At the MACE-MPA-0 (machine-learned potential) level, Li₄Cu (No. 139) shows a Hill-averaged shear modulus G_H of 7.97 GPa, a VRH-averaged elastic modulus E of 20.96 GPa, an elastic stiffness c11 of 33.11 GPa, an elastic stiffness c12 of 6.79 GPa, an elastic stiffness c13 of 17.09 GPa and an elastic stiffness c33 of 21.15 GPa.